{"formula": "c-Si", "case": "(P_Si + C_Si) complex", "xc": "HSE06 hybrid DFT", "remark": "shallow levels aren't counted", "maximum stable charge [e]": 1, "lowest charge at which the defect is stable [e]": -1}
{"formula": "monoclinic O2Zr", "sg": "P21/c", "case": "(Y_Zr + Cl_O) complex", "xc": "HSE06 hybrid DFT", "remark": "shallow levels aren't counted", "maximum stable charge [e]": 4, "lowest charge at which the defect is stable [e]": -1}
{"formula": "HfZrO4", "sg": "Pc", "case": "Mg on Hf's site next to Y on Hf's site, an ordered alloy", "xc": "HSE06 hybrid DFT", "remark": "the host may rearrange around Mg_Hf–Y_Hf(+1); Mg_Hf–Y_Hf can rearrange into a lower defect; shallow levels aren't counted", "maximum stable charge [e]": 1}
{"formula": "β-Ga2O3", "sg": "C2/m", "case": "Mo_Ga center", "xc": "HSE06 hybrid DFT", "remark": "shallow levels aren't counted", "maximum stable charge [e]": 3, "lowest charge at which the defect is stable [e]": 0}
{"formula": "bixbyite In2O3", "case": "(Zn_In + Zn_In) complex", "xc": "HSE06 hybrid DFT", "remark": "the host may rearrange around Zn_In–Zn_In(+2); shallow levels aren't counted", "maximum stable charge [e]": 2}
{"formula": "cubic O3Y2", "case": "(Si_Y + F_O) complex", "xc": "HSE06 hybrid DFT", "remark": "shallow levels aren't counted", "maximum stable charge [e]": 3, "lowest charge at which the defect is stable [e]": -2}
{"formula": "zinc-blende CdTe", "sg": "F-43m", "case": "Cl on Te's site next to Cl on Te's site", "xc": "HSE06 hybrid DFT", "remark": "shallow levels aren't counted", "maximum stable charge [e]": 2}
{"formula": "h-BN", "sg": "P63/mmc", "case": "C on N's site next to a vacancy of B", "xc": "HSE06 hybrid DFT", "remark": "C_N–v_B(+2) can rearrange into a lower defect; C_N–v_B can rearrange into a lower defect; shallow levels aren't counted", "maximum stable charge [e]": 2}